DFT results

compound, space group, functional, result
GeBi2S4, #166, rVV10, unit cell volume (hexagonal axes) 527.1 Å³; number of atoms in the cell 21
C49 ZrSi2, -, r²SCAN, unit-cell volume 201.0 Å³; number of atoms in the cell 12
MgBe2N2, #164, vdW-DF2, cell volume V 39.39 Å³; number of atoms in the cell 5
Hg2Zn4S5Se, #160, Stillinger-Weber (force field), "volume of the conventional unit cell (hexagonal axes, 36 atoms) 791.0 Å³"
OsOCl2, #71, rVV10, volume of the unit cell (8 atoms) 149.8 Å³
TiZr2N3, #164, PBE+rVV10L, unit cell volume (Z = 1) 67.38 Å³
Au3PdSb, #10, PET-OMat-S (machine-learned potential), unit cell volume (10 atoms) 201.2 Å³; volume per atom 20.12 Å³
FeTiF6, #148, r²SCAN, "cell volume (hexagonal axes, Z = 3) 327.6 Å³; volume per atom 13.65 Å³"
ZnS, #194, PET-MAD-S 1.6 (machine-learned potential), unit cell volume 65.60 Å³; number of atoms in the cell 4
AlBPN, #24, r²SCAN+D3(BJ), volume of the unit cell 178.0 Å³; number of formula units Z 4
TiPt3S6Se2, #156, GFN1-xTB (tight binding), unit cell volume 205.1 Å³; number of formula units Z 1; volume per atom 17.09 Å³
CdHgS2, #160, Stillinger-Weber (force field), conventional cell volume (hexagonal axes) 299.8 Å³; number of atoms in the cell 12; volume per atom 24.98 Å³
Na3SrFe2(PO4)3, #15, r²SCAN+U, conventional cell volume 1023 Å³; number of atoms in the cell 84; volume per atom 12.18 Å³
CeRu4P12, Im-3, HSEsol, volume of the unit cell 506.9 Å³; number of atoms in the cell 34
Tl2Bi2Te, #166, r²SCAN, "cell volume V (hexagonal axes, Z = 3) 552.0 Å³; volume per atom 36.80 Å³"
Ti3Pt3Ge2Si, #119, PBE, cell volume V 317.1 Å³; number of formula units Z 2
Ba6CmO8, Fm-3m, r²SCAN, cell volume V 1295 Å³; number of atoms in the cell 60
Ba2AuZn3Al4, #115, r²SCAN, volume of the conventional unit cell (10 atoms) 226.2 Å³
Fe6Ga2N, #123, SevenNet-l3i5 (machine-learned potential), volume of the conventional unit cell 101.4 Å³; number of atoms in the cell 9
BaRh2Ge2, #139, r²SCAN, unit cell volume 213.8 Å³; number of formula units Z 2
TiZrCGe, P-6m2, rev-vdW-DF2, unit-cell volume (8 atoms) 118.8 Å³; volume per atom 14.85 Å³
ZrTiS4, P2/m, BEEF-vdW, conventional cell volume 137.2 Å³; number of atoms in the cell 6
ScAl2N3, #38, PBEsol, conventional cell volume 263.9 Å³; number of formula units Z 4; volume per atom 10.99 Å³
cubic CsCdCl3, #221, LDA, unit cell volume 137.0 Å³; number of atoms in the cell 5